First-principles data

Within r2SCAN+rVV10, RbNaAgBi (space group P21/m, No. 11) is found to have an EFG V_zz (Rb) of -3.06 ×10²¹ V/m², a Rb-site field-gradient asymmetry parameter of 0.25, a magnitude of e²qQ/h at the Rb site of 9.87 MHz, a highest NQR transition frequency for Rb of 4.98 MHz, an EFG V_zz (Na) of 0.55 ×10²¹ V/m² and a Na-site field-gradient asymmetry parameter of 0.07.
CaIn2Se4 (space group Cccm) was studied in r2SCAN+rVV10, where its EFG V_zz (Ca) equals -1.12 ×10²¹ V/m², its Ca-site field-gradient asymmetry parameter equals 0.38, its magnitude of e²qQ/h at the Ca site equals 1.11 MHz, its highest NQR transition frequency for Ca equals 0.234 MHz, its EFG V_zz (In) equals -8.17 ×10²¹ V/m² and its In-site field-gradient asymmetry parameter equals 0.73.
MgNi2As2 (space group C2/m, No. 12) was studied in DFT (r2SCAN), where its EFG V_zz (Mg) equals -1.57 ×10²¹ V/m², its Mg-site field-gradient asymmetry parameter equals 0.50, its magnitude of e²qQ/h at the Mg site equals 7.56 MHz, its highest NQR transition frequency for Mg equals 2.17 MHz, its EFG V_zz (Ni) equals -1.59 ×10²¹ V/m² and its Ni-site field-gradient asymmetry parameter equals 0.78.
MgNiZn4 (space group Pmma, No. 51) was studied in DFT (r2SCAN), where its EFG V_zz (Mg) equals -0.66 ×10²¹ V/m², its Mg-site field-gradient asymmetry parameter equals 1, its magnitude of e²qQ/h at the Mg site equals 3.17 MHz, its highest NQR transition frequency for Mg equals 0.838 MHz, its EFG V_zz (Ni) equals -0.84 ×10²¹ V/m² and its Ni-site field-gradient asymmetry parameter equals 0.92.
AcSbS3 (space group P21/m, No. 11) was studied in r2SCAN+rVV10, where its EFG V_zz (Ac) equals -15.0 ×10²¹ V/m², its Ac-site field-gradient asymmetry parameter equals 0.42, its EFG V_zz (Sb) equals -27.4 ×10²¹ V/m², its Sb-site field-gradient asymmetry parameter equals 0.07, its magnitude of e²qQ/h at the Sb site equals 359 MHz and its highest NQR transition frequency for Sb equals 108 MHz.
YScNiRu (space group P4mm, No. 99) was studied in DFT (r2SCAN), where its EFG V_zz (Ni) equals -1.49 ×10²¹ V/m², its Ni-site field-gradient asymmetry parameter equals 0.00, its magnitude of e²qQ/h at the Ni site equals 5.84 MHz, its highest NQR transition frequency for Ni equals 2.92 MHz, its EFG V_zz (Ru) equals 2.55 ×10²¹ V/m² and its Ru-site field-gradient asymmetry parameter equals 0.00.
Li3Pb2NpS6 (space group C2/m, No. 12) was studied in DFT (r2SCAN), where its EFG V_zz (Pb) equals 2.78 ×10²¹ V/m² and its Pb-site field-gradient asymmetry parameter equals 0.83.
Within DFT (r2SCAN), VCr2B2 (space group P4/mbm, No. 127) is found to have an EFG V_zz (V) of -0.23 ×10²¹ V/m², a V-site field-gradient asymmetry parameter of 0.00, a magnitude of e²qQ/h at the V site of 0.291 MHz, a highest NQR transition frequency for V of 0.062 MHz, an EFG V_zz (Cr) of 0.81 ×10²¹ V/m² and a Cr-site field-gradient asymmetry parameter of 0.64.
Within DFT (r2SCAN), CsPb(BF4)3 (space group Cm, No. 8) is found to have an EFG V_zz (Cs) of -4.24 ×10²¹ V/m², a Cs-site field-gradient asymmetry parameter of 0.47, a magnitude of e²qQ/h at the Cs site of 0.351 MHz, a highest NQR transition frequency for Cs of 0.074 MHz, an EFG V_zz (Pb) of 3.97 ×10²¹ V/m² and a Pb-site field-gradient asymmetry parameter of 0.72.
Within DFT (r2SCAN), Ra2SrRuO6 (space group Fm-3m, No. 225) is found to have an EFG V_zz (Ru) of -6.50 ×10²¹ V/m², a Ru-site field-gradient asymmetry parameter of 0.00, a magnitude of e²qQ/h at the Ru site of 72.4 MHz, a highest NQR transition frequency for Ru of 21.7 MHz, an EFG V_zz (O) of 3.42 ×10²¹ V/m² and an O-site field-gradient asymmetry parameter of 0.58.
K3PdRh3O8 (space group R-3m) was studied in DFT (r2SCAN), where its EFG V_zz (K) equals -4.86 ×10²¹ V/m², its K-site field-gradient asymmetry parameter equals 0.56, its magnitude of e²qQ/h at the K site equals 7.08 MHz, its highest NQR transition frequency for K equals 3.72 MHz, its EFG V_zz (Rh) equals -2.49 ×10²¹ V/m² and its Rh-site field-gradient asymmetry parameter equals 0.59.
Within DFT (r2SCAN), La2Au3Ga5 (space group Ibam) is found to have an EFG V_zz (La) of 5.45 ×10²¹ V/m², a La-site field-gradient asymmetry parameter of 0.26, a magnitude of e²qQ/h at the La site of 27.1 MHz and a highest NQR transition frequency for La of 5.77 MHz.
Within DFT (r2SCAN), AgZrO(AsO4) (space group C2/c) is found to have an EFG V_zz (As) of -1.53 ×10²¹ V/m², an As-site field-gradient asymmetry parameter of 0.29, a magnitude of e²qQ/h at the As site of 11.5 MHz and a highest NQR transition frequency for As of 5.83 MHz.
LaMnGe2 (space group Cmcm, No. 63) was studied in DFT (r2SCAN), where its EFG V_zz (La) equals -0.83 ×10²¹ V/m², its La-site field-gradient asymmetry parameter equals 0.56, its magnitude of e²qQ/h at the La site equals 4.15 MHz, its highest NQR transition frequency for La equals 0.859 MHz, its EFG V_zz (Mn) equals 0.39 ×10²¹ V/m² and its Mn-site field-gradient asymmetry parameter equals 0.10.
LuCu4Al8 (space group I4/mmm, No. 139) was studied in DFT (r2SCAN), where its EFG V_zz (Lu) equals -1.50 ×10²¹ V/m², its Lu-site field-gradient asymmetry parameter equals 0.00, its magnitude of e²qQ/h at the Lu site equals 126 MHz, its highest NQR transition frequency for Lu equals 27.1 MHz, its EFG V_zz (Cu) equals -2.12 ×10²¹ V/m² and its Cu-site field-gradient asymmetry parameter equals 0.55.
SrCu4TiO(PO4)4 (space group P4212, No. 90) was studied in r2SCAN+U, where its EFG V_zz (Sr) equals 5.44 ×10²¹ V/m², its Sr-site field-gradient asymmetry parameter equals 0.65, its magnitude of e²qQ/h at the Sr site equals 40.1 MHz, its highest NQR transition frequency for Sr equals 6.45 MHz, its EFG V_zz (Cu) equals -13.4 ×10²¹ V/m² and its Cu-site field-gradient asymmetry parameter equals 0.04.